CaCoNiGe2 [I-4m2] by DFT-r2SCAN (remark: metallic, and in good metals electrons carry most of the heat) -> bulk over shear modulus 1.64, longitudinal sound speed 5.28 km/s, transverse sound speed 3.06 km/s, mean sound speed 3.39 km/s, Debye temperature 398 K, minimum lattice thermal conductivity 0.98 W/(m K)
Y3NiAg2In3 [P-62m] by DFT-r2SCAN (remark: metallic, and in good metals electrons carry most of the heat) -> bulk over shear modulus 2.25, longitudinal sound speed 4.21 km/s, transverse sound speed 2.22 km/s, mean sound speed 2.48 km/s, Debye temperature 264 K, minimum lattice thermal conductivity 0.61 W/(m K)
Cu2InBSe4 [I-4] by DFT-r2SCAN -> bulk over shear modulus 2.32, longitudinal sound speed 4.54 km/s, transverse sound speed 2.37 km/s, mean sound speed 2.66 km/s, Debye temperature 289 K, minimum lattice thermal conductivity 0.69 W/(m K)
Sc5TiAu4 [P4/mmm] by DFT-r2SCAN (remark: metallic, and in good metals electrons carry most of the heat) -> bulk over shear modulus 3.03, longitudinal sound speed 4.05 km/s, transverse sound speed 1.94 km/s, mean sound speed 2.18 km/s, Debye temperature 240 K, minimum lattice thermal conductivity 0.60 W/(m K)
Hf2PdSi2 [C2/m] by DFT-r2SCAN (remark: metallic, and in good metals electrons carry most of the heat) -> bulk over shear modulus 1.99, longitudinal sound speed 5.24 km/s, transverse sound speed 2.88 km/s, mean sound speed 3.21 km/s, Debye temperature 375 K, minimum lattice thermal conductivity 0.94 W/(m K)
LaMgCuSi2 [I-4m2] by DFT-r2SCAN (remark: metallic, and in good metals electrons carry most of the heat) -> bulk over shear modulus 1.54, longitudinal sound speed 5.70 km/s, transverse sound speed 3.36 km/s, mean sound speed 3.72 km/s, Debye temperature 415 K, minimum lattice thermal conductivity 0.97 W/(m K)
FeTi2(PO4)3 [R-3c] by r2SCAN+U -> bulk over shear modulus 2.27, longitudinal sound speed 8.37 km/s, transverse sound speed 4.41 km/s, mean sound speed 4.93 km/s, Debye temperature 636 K, minimum lattice thermal conductivity 1.8 W/(m K)
CsLaZnTe3 [Cmcm] by r2SCAN+rVV10 -> bulk over shear modulus 1.87, longitudinal sound speed 2.57 km/s, transverse sound speed 1.44 km/s, mean sound speed 1.60 km/s, Debye temperature 142 K, minimum lattice thermal conductivity 0.27 W/(m K)
BaSr4Fe5O15 [P4/mmm] by r2SCAN+U (remark: metallic, and in good metals electrons carry most of the heat) -> bulk over shear modulus 1.61, longitudinal sound speed 7.16 km/s, transverse sound speed 4.18 km/s, mean sound speed 4.63 km/s, Debye temperature 609 K, minimum lattice thermal conductivity 1.7 W/(m K)
Rh4Zn3In [R-3m] by DFT-r2SCAN (remark: metallic, and in good metals electrons carry most of the heat) -> bulk over shear modulus 2.39, longitudinal sound speed 5.24 km/s, transverse sound speed 2.72 km/s, mean sound speed 3.04 km/s, Debye temperature 375 K, minimum lattice thermal conductivity 1.0 W/(m K)
Ca2ZnSb2 [Pnma] by r2SCAN+rVV10 -> bulk over shear modulus 1.46, longitudinal sound speed 3.99 km/s, transverse sound speed 2.39 km/s, mean sound speed 2.64 km/s, Debye temperature 260 K, minimum lattice thermal conductivity 0.53 W/(m K)
RbK2TcO4 [I-42m] by DFT-r2SCAN -> bulk over shear modulus 2.91, longitudinal sound speed 3.78 km/s, transverse sound speed 1.83 km/s, mean sound speed 2.06 km/s, Debye temperature 229 K, minimum lattice thermal conductivity 0.58 W/(m K)
InCr5S8 [C2/m] by DFT-r2SCAN -> bulk over shear modulus 1.65, longitudinal sound speed 5.24 km/s, transverse sound speed 3.04 km/s, mean sound speed 3.37 km/s, Debye temperature 380 K, minimum lattice thermal conductivity 0.90 W/(m K)
YFe6Sn6 [Immm] by DFT-r2SCAN (remark: metallic, and in good metals electrons carry most of the heat) -> bulk over shear modulus 1.59, longitudinal sound speed 4.79 km/s, transverse sound speed 2.80 km/s, mean sound speed 3.11 km/s, Debye temperature 356 K, minimum lattice thermal conductivity 0.86 W/(m K)
KPr(SO4)2 [P-1] by DFT-r2SCAN -> bulk over shear modulus 1.87, longitudinal sound speed 4.73 km/s, transverse sound speed 2.64 km/s, mean sound speed 2.94 km/s, Debye temperature 369 K, minimum lattice thermal conductivity 0.99 W/(m K)
BaPdPtAl2 [P4/nmm] by DFT-r2SCAN (remark: metallic, and in good metals electrons carry most of the heat) -> bulk over shear modulus 4.61, longitudinal sound speed 3.73 km/s, transverse sound speed 1.53 km/s, mean sound speed 1.73 km/s, Debye temperature 186 K, minimum lattice thermal conductivity 0.49 W/(m K)